Computed values

Compound & Theory & Remark & Separated-electrode WF [eV] & Ideal work of separation with unrelaxed surfaces [J m⁻²] \\
\hline
V3Nb on amorphous ZrO2 & DFT-r2SCAN & a learned potential made the glass & 3.84 & 3.60 \\